Simulation summary

With HSE, we obtain for Zn substituting for B (site 1 of 6) in B8N3P4As in Pmm2 (6.25% Zn) (remark: doubtful: a missing or small moment may come from starting with too little spin, or none) a theoretical E_LUMO − E_HOMO of 0.000 eV, a total spin moment per cell of 0.000 μ_B and a largest single-site spin moment (m_max) of 0.000 μ_B.